Simulation summary

DFT-r2SCAN predicts that Ca2Rh5SnB2 [P4/mbm, tetragonal] has a bulk modulus of 164 GPa.

DFT-r2SCAN predicts that La3Ag2Sn4 [C2/m, monoclinic] has a bulk modulus of 65 GPa.

DFT-r2SCAN gives Zr4AgZn3 [P4/mmm, tetragonal] a bulk modulus of 113 GPa.

DFT-r2SCAN gives ZnBeS2 [Pmn21] a bulk modulus of 86 GPa.

DFT-r2SCAN gives Ti8C5 [R-3m] a bulk modulus of 164 GPa.

DFT-r2SCAN gives ZrMnGe2 [Pbam] a bulk modulus of 91 GPa.

DFT-r2SCAN predicts that NbMn [Pm-3m, cubic] has a bulk modulus of 232 GPa.

DFT-r2SCAN gives Cu3MnCr8Se16 [R3m, rhombohedral] a bulk modulus of 78 GPa.

r2SCAN+rVV10 gives stannite Cu2ZnSiTe4 [I-42m] a bulk modulus of 60 GPa.

PET-MAD-S 1.6 (machine-learned potential) gives PbZn3Se2Te2 [Amm2, orthorhombic] a bulk modulus of 42 GPa.

DFT-r2SCAN predicts that Ag4CdFe2SnO8 [P1, triclinic] has a bulk modulus of 132 GPa.

DFT-r2SCAN predicts that Pt2AlO6 [Pnnm, orthorhombic] has a bulk modulus of 187 GPa.